Within PET-MAD-S 1.6 (machine-learned potential), cubic zinc oxide (F-43m) is found to have a cell volume V of 94.31 Å³, a number of formula units Z of 4 and a volume per atom of 11.79 Å³.
Within r2SCAN+rVV10, monoclinic Sc<sub>4</sub>PbAsTe<sub>2</sub> (P2/m) is found to have a cell volume V of 194.1 Å³ and a number of formula units Z of 1.
trigonal Co<sub>2</sub>PBr (P3m1) was studied in rev-vdW-DF2, where its cell volume V (Z = 1) equals 72.28 Å³ and its volume per atom equals 18.07 Å³.
D022 NbPd3 (I4/mmm) was studied in PET-MAD-S 1.6 (machine-learned potential), where its cell volume V equals 122.4 Å³, its number of atoms in the cell equals 8 and its volume per atom equals 15.30 Å³.
hexagonal GaNbC<sub>2</sub> (P6<sub>3</sub>mc) was studied in DFT (PBEsol), where its cell volume V equals 106.6 Å³ and its number of formula units Z equals 2.
Within r2SCAN+SOC, TaTi3Cu3 (P6mm) is found to have a cell volume V (Z = 1) of 102.5 Å³ and a volume per atom of 14.65 Å³.
FeSi-type RuSi (P213) was studied in DFT (PBE), where its cell volume V (Z = 4) equals 106.1 Å³ and its volume per atom equals 13.27 Å³.
Within r2SCAN+rVV10, tetragonal MgIn<sub>4</sub> (I4/mmm) is found to have a cell volume V of 243.5 Å³ and a number of atoms in the cell of 10.
Within DFT (PBEsol), monoclinic CdMgHg<sub>2</sub>S<sub>3</sub>Se (Pm) is found to have a cell volume V of 203.2 Å³, a number of atoms in the cell of 8 and a volume per atom of 25.40 Å³.
Within MACE-MPA-0 (machine-learned potential), ScGaN2 (P-3m1) is found to have a cell volume V of 126.8 Å³ and a number of atoms in the cell of 12.
monoclinic Cd<sub>4</sub>Br<sub>5</sub>Cl<sub>3</sub> (Pm) was studied in r2SCAN+D4, where its cell volume V equals 334.1 Å³, its number of formula units Z equals 1 and its volume per atom equals 27.84 Å³.
rhombohedral GdScTe<sub>2</sub> (R-3m) was studied in PET-OMat-S (machine-learned potential), where its cell volume V (hexagonal axes, 12 atoms) equals 336.9 Å³.